Computed values

Formula & Space group & Case & Theory & Remark & Result & expt. \\
\hline
monoclinic AcAgPo₂ & P2₁/c & - & r²SCAN & - & mass density 9.03 g/cc; signed distance to the hull of all other phases (positive above) 42 meV/atom; cohesive energy 3.70 eV/atom & - \\
tetragonal KAg₂As & P4/nmm & - & r²SCAN & without LO-TO splitting & ω_max(Γ) 230 1/cm & - \\
rhombohedral K₃SnS₃ & R3̄ & - & the Bethe-Salpeter equation (on r²SCAN's bands) & - & lowest singlet exciton binding energy from the Bethe–Salpeter equation 0.780 eV; energy separation from S_1 to the first bright excitonic state 0.000 meV; first bright exciton's total oscillator strength 1.29 per nm³; f_osc (first bright exciton, optimal polarization) 3.9 per nm³; singlet–triplet energy gap ΔE_ST 521.5 meV & - \\
trigonal K₂Zr(PO₄)₂ & P3̄ & - & r²SCAN & - & clamped-ion dielectric permittivity ε(∞) 2.55; lowest optical phonon frequency 92 1/cm; highest zone-centre vibrational frequency including the LO shift 1194 1/cm; refractive index for light polarised along the slowest principal axis 1.61; largest principal component of the Born dynamical charge on zirconium 5.72 e & - \\
zinc-blende ZnS & F4̄3m & (001) in-plane biaxial strain of +1.5% & WC & - & calculated smallest valence-to-conduction band gap at the same k-point 1.946 eV & unstrained ZnS (sphalerite, F-43m): band gap 3.7 eV (0 K) \\
rhombohedral GaGeSiAs & R3m & - & r²SCAN & - & atomic volume 22.0 Å³ per atom & - \\
Fe8Rh3Al & P4mm & - & r²SCAN & - & mass density 8.62 g/cc; signed distance to the hull of all other phases (positive above) 14 meV/atom; cohesive energy 5.06 eV/atom; density of states at the Fermi energy 0.46 per eV per atom & - \\
cubic GaAs & - & under an applied pressure of 1.5 GPa & HSE06@PBE & - & calculated bandgap 1.44 eV & GaAs (zincblende, F-43m) at ambient pressure: band gap 1.4 eV \\